DFT results

GaInTe3 in Cmc21, orthorhombic by rev-vdW-DF2 => unit cell volume (Z = 4) 648.7 Å³, volume per atom 32.44 Å³
bcc elemental iron in Im-3m, cubic by AM05 => unit cell volume (2 atoms) 21.56 Å³
indium monoantimonide (InSb) by PET-MAD-S 1.6 (machine-learned potential) => unit cell volume 279.8 Å³, number of formula units Z 4
Sr5Sb2O2 in Pbam, orthorhombic by r2SCAN+rVV10 => unit cell volume 496.8 Å³, number of atoms in the cell 18